Computed values

We ran HSE06 on an In atom occupying an Al lattice site (In_Al) (5-fold site) in Al6Pt4Ca (space group P-6m2) (1 in 18) and found that its density of states N(E) averaged over approximately EF ± 0.4 eV is 0.298 states/eV per atom.
When I41/amd Sn(100) on F-43m DyNiSb(110) is calculated with r2SCAN+rVV10, the shortest film–substrate distance is 2.59 Å and the interface dipole potential step ΔV is 0.31 eV.